First-principles data

SrAlSiN3 (P21, #4)
functional: hybrid DFT (HSE06)
theoretical energy band gap: 4.6 eV

ordered InSbTe1.5S0.5Se (Pm, #6)
functional: HSE06+D3(BJ)
theoretical energy band gap: 0.4 eV

orthorhombic BaBr2 (Pnma)
functional: DFT (r2SCAN)
theoretical energy band gap: 4.8 eV

hexagonal ZnS
functional: EV93
theoretical energy band gap: 2.9 eV
experiment: band gap 3.91 eV (2H, 2 K, gap at Gamma)

KLi2F3 (Immm)
functional: HISS
theoretical energy band gap: 10.7 eV

Rb3Cu3P2 (R-3m, #166)
functional: r²SCAN+rVV10
theoretical energy band gap: 1.6 eV

Cs3NbF8 (P63mc)
functional: hybrid DFT (HSE06)
theoretical energy band gap: 5.2 eV

CaPd2As (Pnma, #62)
functional: DFT (r2SCAN)
theoretical energy band gap: 0.0 eV

Mg10Zn10W6ON24Te (P3, #143)
functional: DFT (r2SCAN)
theoretical energy band gap: 2.7 eV

C (C2/m, #12)
functional: DSH
theoretical energy band gap: 5.2 eV
experiment: C (diamond, Fd-3m): band gap 5.33 eV (indirect)

Sr2CuSi3 (Fmmm)
functional: DFT (r2SCAN)
theoretical energy band gap: 0.0 eV

In7Ge2P7 (R3m, #160)
functional: hybrid DFT (HSE06)
theoretical energy band gap: 0.2 eV

KVCl3 (P63/mmc, #194)
functional: hybrid DFT (HSE06)
theoretical energy band gap: 4.3 eV

Ru3Ga (Fm-3m)
functional: PBEsol+DMFT
theoretical energy band gap: 0.0 eV

BaCaSi (P4/nmm)
functional: hybrid DFT (HSE06)
theoretical energy band gap: 0.5 eV

C6H5F4NO3S (P21/c)
functional: r²SCAN+rVV10
theoretical energy band gap: 3.4 eV